Computed values

PET-OMAD-S (machine-learned potential) run on zircon-type ScVO₄ (I4₁/amd) finished: cell volume V (24 atoms) = 278.6 Å³
MACE-MPA-0 (machine-learned potential) run on Ga3BSb4 (R3m) finished: cell volume (hexagonal axes) = 644.3 Å³, number of atoms in the cell = 24, volume per atom = 26.84 Å³
PBEsol run on antiperovskite La₃AlN finished: conventional cell volume (Z = 1) = 127.0 Å³
r²SCAN run on rhombohedral CrFeCo₄Al₂ (R-3m) finished: conventional cell volume (hexagonal axes) = 272.4 Å³, number of atoms in the cell = 24, volume per atom = 11.35 Å³
HSE06 run on rhombohedral PbHfO₃ (R3c) finished: unit-cell volume (hexagonal axes, Z = 6) = 432.9 Å³
PBEsol run on cubic HfSiO₄ (F-43m) finished: unit cell volume = 560.8 Å³, number of formula units Z = 4
PBE run on hcp Sc (P63/mmc) finished: unit-cell volume (2 atoms) = 49.50 Å³
PBEsol run on GeC (Cmc21) finished: unit cell volume (Z = 12) = 285.1 Å³
r²SCAN+rVV10 run on monoclinic Rb₂NaAmCl₆ (C2/m) finished: unit cell volume = 597.2 Å³, number of atoms in the cell = 20
MACE-MPA-0+D3(BJ) (machine-learned potential) run on tetragonal LaCuOS (P4/nmm) finished: unit-cell volume = 130.3 Å³, number of atoms in the cell = 8, volume per atom = 16.29 Å³
PBEsol run on orthorhombic Hf₃Pd₄Si₄ (Immm) finished: volume of the conventional unit cell (22 atoms) = 343.8 Å³, volume per atom = 15.63 Å³
GFN1-xTB (tight binding) run on tetragonal Ag₅FI₄ (I4/mmm) finished: volume of the unit cell = 561.3 Å³, number of atoms in the cell = 20